Computed values

With r2SCAN, we obtain for Hf$_2$CuSb$_3$ [P$\bar{4}$m2, no. 115] a permittivity at 633 nm (ε1) of -1.8 and a permittivity at 633 nm (ε2) of 18.
Calculations on CrCoIr$_6$ [P4/mmm, no. 123] with r2SCAN yield a permittivity at 633 nm (ε1) of -10 and a permittivity at 633 nm (ε2) of 39.
Calculations on Cs$_2$Hg$_2$SnI$_4$ [I4/mmm, no. 139] with r²SCAN+rVV10 yield a permittivity at 633 nm (ε1) of 5.6 and a permittivity at 633 nm (ε2) of 3.5.
With r2SCAN, we obtain for Ca$_2$LaIr [Pnma, no. 62] a permittivity at 633 nm (ε1) of -2.1 and a permittivity at 633 nm (ε2) of 14.
Calculations on Y$_6$Sn$_2$AsTe$_3$ [C2/m, no. 12] with r²SCAN+rVV10 yield a permittivity at 633 nm (ε1) of 5.6 and a permittivity at 633 nm (ε2) of 10.
With r2SCAN, we obtain for antiperovskite MgCo3C [Pm-3m] a permittivity at 633 nm (ε1) of -2.4 and a permittivity at 633 nm (ε2) of 21.
Calculations on Y$_3$Rh$_4$In [R$\bar{3}$m, no. 166] with r2SCAN yield a permittivity at 633 nm (ε1) of -2.9 and a permittivity at 633 nm (ε2) of 11.
With r2SCAN, we obtain for Y$_3$Pt$_{12}$Sn [P4/mmm, no. 123] a permittivity at 633 nm (ε1) of 15 and a permittivity at 633 nm (ε2) of 25.
With r2SCAN, we obtain for Ti$_2$Ni$_2$Al [P4$_2$/mnm, no. 136] a permittivity at 633 nm (ε1) of -4.0 and a permittivity at 633 nm (ε2) of 29.
With r2SCAN, we obtain for Al [I4/mmm, no. 139] a permittivity at 633 nm (ε1) of -61 and a permittivity at 633 nm (ε2) of 16.
With r2SCAN, we obtain for Ca6Ag2Al [Fmmm] a permittivity at 633 nm (ε1) of -11 and a permittivity at 633 nm (ε2) of 5.8.
Calculations on Pt$_3$AuB [C2/m, no. 12] with r2SCAN yield a permittivity at 633 nm (ε1) of -8.8 and a permittivity at 633 nm (ε2) of 16.